Hf$_{3}$Se (space group Cmcm, orthorhombic), (110) slab, 10.1-Å-thick slab by N12 -> D(E) averaged from about 0.2 eV below to about 0.2 eV above E$_{F}$ 0.999 states/eV per atom
CoCN2 (space group P63/mmc) by MS2 -> D(E) averaged from about 0.2 eV below to about 0.2 eV above E$_{F}$ 0.332 states/eV per atom
CdIrNiPb (space group F$\bar{4}$3m, cubic) by LAK -> D(E) averaged from about 0.2 eV below to about 0.2 eV above E$_{F}$ 0.816 states/eV per atom, mean Fermi speed 3.620 10⁵ m/s
CaBi (space group P4/mmm, tetragonal), (110) slab, 10.5-Å-thick slab by WC (remark: doubtful) -> D(E) averaged from about 0.2 eV below to about 0.2 eV above E$_{F}$ 0.320 states/eV per atom
LaNiSi2 (space group R3m) by r2SCAN+rVV10 -> D(E) averaged from about 0.2 eV below to about 0.2 eV above E$_{F}$ 0.467 states/eV per atom, mean Fermi speed 4.133 10⁵ m/s
PdZn$_{3}$N (space group Pm$\bar{3}$m, cubic), in the PdCu$_{3}$N lattice by LDA -> D(E) averaged from about 0.2 eV below to about 0.2 eV above E$_{F}$ 0.320 states/eV per atom
δ-Pd$_{2}$Al$_{3}$, at 4.5 GPa by optB88-vdW -> D(E) averaged from about 0.2 eV below to about 0.2 eV above E$_{F}$ 0.233 states/eV per atom
Si2CSn (space group Pmm2) by PBEsol (remark: doubtful: the average over energy may be far from the value at the Fermi level itself, and can even change the other way) -> D(E) averaged from about 0.2 eV below to about 0.2 eV above E$_{F}$ 0.417 states/eV per atom
Ru3As2 (space group P-3m1) by PBEsol -> D(E) averaged from about 0.2 eV below to about 0.2 eV above E$_{F}$ 0.669 states/eV per atom
Mg2Y3Sn (space group P-3m1), -2.4% biaxial strain in the (0001) plane by rSCAN -> D(E) averaged from about 0.2 eV below to about 0.2 eV above E$_{F}$ 0.599 states/eV per atom
MoRu3Co2 (space group P-6m2) by r2SCAN -> D(E) averaged from about 0.2 eV below to about 0.2 eV above E$_{F}$ 0.977 states/eV per atom, spin polarization near the Fermi level -2.21 %, largest atomic spin magnetic moment 1.819 μ_B
rhombohedral LaCuO$_{3}$, (0001) biaxial strain, ε = -0.5% by PBEsol -> D(E) averaged from about 0.2 eV below to about 0.2 eV above E$_{F}$ 0.267 states/eV per atom, E$_{strain}$ 0.626 meV/atom
CaAu$_{4}$In$_{2}$Sn (space group R$\bar{3}$m, rhombohedral) by BLYP -> D(E) averaged from about 0.2 eV below to about 0.2 eV above E$_{F}$ 0.351 states/eV per atom
titanium(II) selenide (TiSe) (space group Pnma, orthorhombic), (110) slab, 6.0-Å-thick slab by r2SCAN+SOC -> D(E) averaged from about 0.2 eV below to about 0.2 eV above E$_{F}$ 0.687 states/eV per atom
TaTiMoPd (space group P4mm, tetragonal) by mBEEF -> D(E) averaged from about 0.2 eV below to about 0.2 eV above E$_{F}$ 0.719 states/eV per atom, mean Fermi speed 3.634 10⁵ m/s
NbAg2 (space group P6/mmm), +3.38% shear strain between [0001] and [1-100] by optPBE-vdW -> D(E) averaged from about 0.2 eV below to about 0.2 eV above E$_{F}$ 0.352 states/eV per atom, mean Fermi speed 4.453 10⁵ m/s, E$_{strain}$ 2.082 meV/atom, shear stress 1.124 GPa